DFT results

| Compound | Space group | Functional | Result |
|---|---|---|---|
| CrAt₃ | R-3 | r2SCAN+rVV10 | cell volume (hexagonal axes, Z = 6) 890.9 Å³ |
| Cu₄PtTa | F-43m | r2SCAN | cell volume (Z = 4) 306.2 Å³ |
| Al₈AuPd₇ | Cm | PET-OMat-S (machine-learned potential) | cell volume 508.4 Å³; number of atoms in the cell 32; volume per atom 15.89 Å³ |
| In3BP3As | Amm2 | PBEsol | cell volume 353.5 Å³; number of atoms in the cell 16 |